According to r2SCAN+rVV10, Rb2Li2ThSe4 [C2/m] has a mean energy of the filled selenium 4p states measured from the valence band edge of -1.12 eV.

According to r2SCAN+rVV10, KTl2CdCl5 [Immm] has a mean energy of the filled cadmium 4d states measured from the valence band edge of -7.13 eV, a Cl 3p PDOS per atom integrated over occupied states of 5.6 and a mean energy of the filled chlorine 3p states measured from the valence band edge of -1.81 eV.

According to r2SCAN+rVV10, Cs2SbHCl6 [Cm] has a mean energy of the filled hydrogen 1s states measured from the valence band edge of -6.19 eV, a Cl 3p PDOS per atom integrated over occupied states of 5.5 and a mean energy of the filled chlorine 3p states measured from the valence band edge of -2.38 eV.

At the r²SCAN level, Cu4SnS4 [P21/c] shows a mean energy of the filled sulfur 3p states measured from the valence band edge of -4.49 eV.

According to r2SCAN+rVV10, KAgCeCl6 [P-31c] has a mean energy of the filled cerium 4f states measured from the valence band edge of -1.66 eV, a Cl 3p PDOS per atom integrated over occupied states of 5.4 and a mean energy of the filled chlorine 3p states measured from the valence band edge of -2.27 eV.

According to r2SCAN+rVV10, Tl3PmY2S6 [C2/m] has a mean energy of the filled sulfur 3p states measured from the valence band edge of -2.55 eV.